Simulation summary

compound  space group  theory  result
HfMnGa5  P4/mmm  r2SCAN  elastic constant (C11) 168 GPa; elastic constant (C12) 22.3 GPa; elastic constant (C13) 89.6 GPa; elastic constant (C33) 151 GPa; elastic constant (C44) 60.8 GPa; elastic constant (C66) 37.4 GPa
BaIn4  I4/mmm  r2SCAN  phonon energy below which half of the resistivity at 77 K lies 5.2 meV
CaLaPd4Si4  P4/mmm  r2SCAN  unscreened plasma energy of free electrons 4.80 eV; least unscreened plasma energy over polarisations 4.54 eV; lowest plasmon 14.72 eV; plasmonic quality −ε1/ε2 at 633 nm 0.79; sunlight absorbed by an opaque piece 38 %; daylight through a 10 nm film 49 %
SrMg2Au4  I4/mmm  r2SCAN  quadrupole coupling size (Mg) 1.67 MHz; highest NQR line (Mg) 0.500 MHz